First-principles data

Calculations on a SnSe2/Bi2Te2Se van der Waals heterostructure with r²SCAN+rVV10 yield a binding energy per unit area of 13.5 meV Å⁻², a d_int of 3.55 angstrom and an interface dipole energy of 0.0809 eV.
With r²SCAN+rVV10, we obtain for a WTeS/WS2 van der Waals heterostructure a binding energy per unit area of 17.89 meV Å⁻², a d_int of 3.375 angstrom and an interface dipole energy of 0.025 eV.
With r²SCAN+rVV10, we obtain for a GeS/BiOI van der Waals heterostructure a binding energy per unit area of 14.3 meV Å⁻², a d_int of 3.49 angstrom and an interface dipole energy of 0.0890 eV.
Calculations on a HfSe2/HfSeS van der Waals heterostructure with r²SCAN+rVV10 yield a binding energy per unit area of 13.64 meV Å⁻², a d_int of 3.383 angstrom and an interface dipole energy of 0.006 eV.
With r²SCAN+rVV10, we obtain for a GeBi2Te4/BiTeI van der Waals heterostructure (remark: unreliable, as it has next to no gap) a binding energy per unit area of 12.05 meV Å⁻² and a d_int of 3.645 angstrom.
Calculations on PtSTe on Mo0.25W0.75S2 with r²SCAN+rVV10 yield a binding energy per unit area of 16.12 meV Å⁻², a d_int of 3.657 angstrom and an interface dipole energy of -0.096 eV.
Calculations on a HfSeS/MoSe2 van der Waals heterostructure with r²SCAN+rVV10 yield a binding energy per unit area of 15.4 meV Å⁻², a d_int of 3.43 angstrom and an interface dipole energy of 0.0320 eV.
Calculations on a WTe2/HfS2 van der Waals heterostructure with r²SCAN+rVV10 (remark: unreliable, as it has next to no gap) yield a binding energy per unit area of 15.9 meV Å⁻², a d_int of 3.60 angstrom and an interface dipole energy of -0.190 eV.
Calculations on a MoSeS/PtTeS van der Waals heterostructure with r²SCAN+rVV10 yield a binding energy per unit area of 16.5 meV Å⁻², a d_int of 3.28 angstrom and an interface dipole energy of -0.110 eV.
With r²SCAN+rVV10, we obtain for a MoSeTe/GaS van der Waals heterostructure a binding energy per unit area of 14.5 meV Å⁻², a d_int of 3.76 angstrom and an interface dipole energy of 0.00467 eV.
With r²SCAN+rVV10, we obtain for Sb2Te3 on MoS2 a binding energy per unit area of 16.0 meV Å⁻², a d_int of 3.50 angstrom and an interface dipole energy of -0.124 eV.
Calculations on a HfNI/HfNCl van der Waals heterostructure with r²SCAN+rVV10 yield a binding energy per unit area of 14.24 meV Å⁻², a d_int of 3.594 angstrom and an interface dipole energy of 0.039 eV.
With r²SCAN+rVV10, we obtain for Mo0.5W0.5S2 on SnSe2 a binding energy per unit area of 15.1 meV Å⁻², a d_int of 3.44 angstrom and an interface dipole energy of 0.0197 eV.
With r²SCAN+rVV10, we obtain for PtSeTe on WSSe a binding energy per unit area of 15.8 meV Å⁻², a d_int of 3.73 angstrom and an interface dipole energy of -0.00300 eV.
With r²SCAN+rVV10, we obtain for a HfS2/CdPSe3 van der Waals heterostructure a binding energy per unit area of 13.24 meV Å⁻², a d_int of 3.408 angstrom and an interface dipole energy of 0.085 eV.
With r²SCAN+rVV10, we obtain for a Mo0.25W0.75S2/ZrSe2 van der Waals heterostructure a binding energy per unit area of 15.6 meV Å⁻², a d_int of 3.40 angstrom and an interface dipole energy of -0.0426 eV.
Calculations on a GeI2/BiTeI van der Waals heterostructure with r²SCAN+rVV10 yield a binding energy per unit area of 10.0 meV Å⁻², a d_int of 3.73 angstrom and an interface dipole energy of -0.0293 eV.
Calculations on a PtSeS/PtSTe van der Waals heterostructure with r²SCAN+rVV10 yield a binding energy per unit area of 15.69 meV Å⁻², a d_int of 3.506 angstrom and an interface dipole energy of 0.41 eV.
With r²SCAN+rVV10, we obtain for a LaOI/WTeS van der Waals heterostructure a binding energy per unit area of 13.1 meV Å⁻², a d_int of 3.60 angstrom and an interface dipole energy of -0.100 eV.
Calculations on a MoTe2/phosphorene van der Waals heterostructure with r²SCAN+rVV10 yield a binding energy per unit area of 18.9 meV Å⁻², a d_int of 3.64 angstrom and an interface dipole energy of -0.124 eV.
Calculations on a PdS2/SnS2 van der Waals heterostructure with r²SCAN+rVV10 yield a binding energy per unit area of 13.7 meV Å⁻², a d_int of 3.24 angstrom and an interface dipole energy of -0.0475 eV.
With r²SCAN+rVV10, we obtain for an antimonene/Mo0.75W0.25Te2 van der Waals heterostructure a binding energy per unit area of 13.57 meV Å⁻², a d_int of 3.883 angstrom and an interface dipole energy of 0.028 eV.